Ta3Sb (Pm-3m) / r2SCAN / Drude plasma energy (mean over directions): 2.344 eV / resistivity times mean free path, ρλ (mean over directions): 47.74 10⁻¹⁶ Ω m²